| compound | symmetry | system | experiment | functional | result |
|---|---|---|---|---|---|
| monoclinic Y4RhTe2S | P2/m | - | - | r²SCAN+rVV10 | interband ε2 averaged over 800–2500 nm 14 |
| β-GaO(OH) | Pmn21 | - | GaO(OH) (orthorhombic, Pnma): density = 5.2 g/cm³ | r²SCAN | energy above the convex hull 14 meV per atom; E_coh 4.42 eV atom⁻¹; volumetric mass density 5.41 g/cc |
| tetragonal ZrSiS | P4/nmm | -1% biaxial strain in the (110) plane | - | r²SCAN | ΔE vs. the undeformed cell 3.466 meV per atom; ⟨σ∥⟩ (tension positive) -3.264 GPa |
| orthorhombic NiRh6Ir5 | Cmmm | Mössbauer hyperfine parameters of 193Ir | - | r²SCAN | ⟨δ⟩ relative to Ir metal 0.57 mm/s |